With r²SCAN+rVV10, we obtain for Sr4SiP4 (P4_2/nmc, no. 137) a Si 3p orbital occupancy per atom of 2.5, a P 3p orbital occupancy per atom of 4.6 and a band center ε_3p − E_VBM of occupied P states of -1.57 eV.
With r2SCAN, we obtain for a random substitutional alloy of CuIn0.5Rh0.5O2 (R-3m, no. 166) an E_f of -1.06 eV per atom.
With r2SCAN, we obtain for Fe3Ga2Si4 (Cmcm, no. 63) an E_f of -0.14 eV per atom.
Calculations on Ga_Be in antifluorite Be2C (at the defect's most favorable μ limit) with r²SCAN with HSE06 band edges yield a defect formation energy at mid-gap of 3.05 eV.